DFT results

| Compound | Space group | System | Functional | Remark | Result |
|---|---|---|---|---|---|
| WRu6Al5 | Cmmm | - | r2SCAN | - | field gradient Vzz (W) -1.38 ×10²¹ V/m²; field gradient's asymmetry (W) 0.47 |
| NiPt6Ru | P4/mmm | lattice parameters set to RuIr6Ni values | r2SCAN | doubtful | net moment 0.40 μB/atom |
| NbCsRb2Se4 | I-42m | - | SevenNet-0 (machine-learned potential) | doubtful: it relaxed to a cell whose proportions differ from the given one's by over 8% | lowest optical phonon at the zone centre (negative if imaginary) 12.21 cm⁻¹ |
| NiPd2RuGe2 | P-4m2 | under uniaxial strain of +0.5% in the [001] direction | r²SCAN+rVV10 | - | volume 14.2 Å³/atom |
| molybdic anhydride | Pc | conduction electrons | HSE06 with spin–orbit coupling | - | Seebeck coefficient at 900 K (doping 1e+18 per cm³) -784 μV/K; Seebeck coefficient at 900 K (doping 1e+19 per cm³) -586 μV/K; Seebeck coefficient at 900 K (doping 1e+20 per cm³) -388 μV/K; Seebeck coefficient at 900 K (doping 1e+21 per cm³) -198 μV/K |
| Ru2ScSr3O9 | P-3m1 | - | r2SCAN | - | elastic constant (C11) 299 GPa; elastic constant (C12) 106 GPa; elastic constant (C13) 120 GPa; elastic constant (C33) 280 GPa; elastic constant (C44) 113 GPa; elastic constant (C14) -23.5 GPa |
| TaIr4Al3 | P4/mmm | - | r2SCAN | - | interband ε2 (3 eV) 13; interband ε2 (5 eV) 11 |
| C18H16FN | P-1 | - | r²SCAN+rVV10 | - | theoretical band gap 3.26 eV |
| HfGeSe | P4/nmm | - | r2SCAN | - | percent change of axes for 1 percent of volume (a) 0.31; percent change of axes for 1 percent of volume (c) 0.38 |
| BeZnTe2 | Pmn21 | - | r²SCAN+rVV10 | - | mean electron mass 0.39 m_e |
| PdCaBa | P21/m | - | PET-OMat-S (machine-learned potential) | - | shear modulus (Hill average) 9.39 GPa; Young's modulus (Hill average) 24.20 GPa; Poisson's ratio (Hill average) 0.289; longitudinal speed of sound in a polycrystal 2.775 km/s; transverse speed of sound in a polycrystal 1.512 km/s; elastic Debye temperature 149.0 K |
| CrLi2F6 | P21/c | temp. 300 K | r²SCAN+U | - | cubic forces at classical thermal displacements percent of harmonic 20; four phonon percent of heat carrying phonons scattering 13; tunnelling percent of conductivity 20 |
| chalcopyrite CuGaTe2 | I-42d | holes | r²SCAN with spin–orbit coupling | The undoped crystal's own electrons and holes change the coefficient by 10 μV/K or more up to 10¹⁹ per cm³ at 900 K, and the second set's often at heavier doping and lower temperature too. Those values hang on the gap, and on giving electrons and holes the same relaxation time. r2SCAN usually makes a gap too narrow. HSE06 gives these bands a gap of 1.18 eV | Seebeck coefficient at 300 K (doping 1e+18 per cm³) 424 μV/K; Seebeck coefficient at 300 K (doping 1e+19 per cm³) 236 μV/K; Seebeck coefficient at 300 K (doping 1e+20 per cm³) 89 μV/K; Seebeck coefficient at 300 K (doping 1e+21 per cm³) 33 μV/K |
| Ni9Ge2As | P4/mmm | - | r2SCAN | - | reflectance (450 nm) 58 %; reflectance (550 nm) 67 %; reflectance (633 nm) 72 %; reflectance (650 nm) 72 % |
| Ba2HfTiO6 | P4mm | - | r2SCAN | - | volume 13.8 Å³/atom |
| Ni9CrGe2 | P4/mmm | - | r2SCAN | - | magnetisation 0.17 T; spin polarisation at Fermi level 46 % |